Computed values

Within r2SCAN+rVV10, cesium rhodium neptunium selenide (Cs2RhNp2Se6) (P-1, triclinic) is found to have an energy above the convex hull of 94 meV per atom, a cohesive energy of 4.40 eV/atom, a density of states at the Fermi level of 0.23 per eV per atom, a Sommerfeld parameter γ from the bare DOS at EF of 5.8 mJ/(mol K²), a calculated density of 6.21 g cm⁻³ and a formation energy with SOC of -1.343 eV/atom.
Sc2Pt3AuSi4 (P-4m2) was studied in r²SCAN, where its energy above the convex hull equals 50 meV per atom, its cohesive energy equals 5.59 eV/atom, its density of states at the Fermi level equals 0.36 per eV per atom, its Sommerfeld parameter γ from the bare DOS at EF equals 8.5 mJ/(mol K²), its calculated density equals 9.83 g cm⁻³ and its formation energy with SOC equals -0.874 eV/atom.
LaPdZn3 intermetallic (Cmcm, orthorhombic) was studied in r²SCAN, where its energy above the convex hull equals 26 meV per atom, its cohesive energy equals 3.01 eV/atom, its density of states at the Fermi level equals 0.25 per eV per atom, its Sommerfeld parameter γ from the bare DOS at EF equals 2.95 mJ/(mol K²) and its calculated density equals 7.54 g cm⁻³.
Zr2Al intermetallic (Cmcm, orthorhombic) was studied in r²SCAN, where its energy above the convex hull equals 63 meV per atom, its cohesive energy equals 5.33 eV/atom, its density of states at the Fermi level equals 0.82 per eV per atom, its Sommerfeld parameter γ from the bare DOS at EF equals 5.79 mJ/(mol K²) and its calculated density equals 5.61 g cm⁻³. In the lab, Zr2Al (phase not stated) shows a density of 5.654 g/cm³ (X-ray density).
Within r²SCAN, Ag2Zn3Al2 (C2/m) is found to have an energy above the convex hull of 68 meV per atom, a cohesive energy of 2.45 eV/atom, a density of states at the Fermi level of 0.30 per eV per atom, a Sommerfeld parameter γ from the bare DOS at EF of 4.97 mJ/(mol K²) and a calculated density of 6.94 g cm⁻³.
Within r2SCAN+U+rVV10, nickel iodide (NiI3) (R-3, rhombohedral) is found to have an energy above the convex hull of 126 meV per atom, a density of states at the Fermi level of 0.77 per eV per atom, a Sommerfeld parameter γ from the bare DOS at EF of 7.24 mJ/(mol K²), a calculated density of 5.69 g cm⁻³ and a formation energy with SOC of -0.104 eV/atom.
Within r²SCAN, Y2PdCu4Ga3 intermetallic (P-4m2, tetragonal) is found to have an energy above the convex hull of 76 meV per atom, a cohesive energy of 4.10 eV/atom, a density of states at the Fermi level of 0.54 per eV per atom, a Sommerfeld parameter γ from the bare DOS at EF of 12.8 mJ/(mol K²) and a calculated density of 7.37 g cm⁻³.
Within r²SCAN, YRuRhSi2 (I-4m2) is found to have an energy above the convex hull of 0.0 meV per atom, a cohesive energy of 6.15 eV/atom, a density of states at the Fermi level of 0.32 per eV per atom, a Sommerfeld parameter γ from the bare DOS at EF of 3.75 mJ/(mol K²) and a calculated density of 7.07 g cm⁻³.
ScPd7 intermetallic (Fm-3m, cubic) was studied in r²SCAN, where its energy above the convex hull equals 12 meV per atom, its cohesive energy equals 4.54 eV/atom, its density of states at the Fermi level equals 0.89 per eV per atom, its Sommerfeld parameter γ from the bare DOS at EF equals 16.88 mJ/(mol K²) and its calculated density equals 10.74 g cm⁻³.
Within r²SCAN, Y6PdSe2S3 (C2/m) is found to have an energy above the convex hull of 27 meV per atom, a cohesive energy of 5.50 eV/atom, a density of states at the Fermi level of 0.46 per eV per atom, a Sommerfeld parameter γ from the bare DOS at EF of 13.1 mJ/(mol K²) and a calculated density of 5.46 g cm⁻³.
Within r²SCAN, V5Fe2 intermetallic (C2/m, monoclinic) is found to have an energy above the convex hull of 18 meV per atom, a cohesive energy of 4.74 eV/atom, a density of states at the Fermi level of 0.70 per eV per atom, a Sommerfeld parameter γ from the bare DOS at EF of 11.55 mJ/(mol K²) and a calculated density of 6.85 g cm⁻³.
Ca13Zn2 (P-1) was studied in r²SCAN, where its energy above the convex hull equals 36 meV per atom, its cohesive energy equals 2.03 eV/atom, its density of states at the Fermi level equals 0.87 per eV per atom, its Sommerfeld parameter γ from the bare DOS at EF equals 30.6 mJ/(mol K²) and its calculated density equals 1.87 g cm⁻³.